Simulation summary

Crystal; Symmetry; Theory; Hill shear modulus [GPa]; E_VRH [GPa]; Elastic stiffness constant C11 [GPa]; Elastic stiffness constant C12 [GPa]; Elastic stiffness constant C13 [GPa]; Elastic stiffness constant C33 [GPa]
TiCuSi; #194; SevenNet-0 (machine-learned potential); 64.10; 170.0; 242.9; 125.3; 133.0; 204.4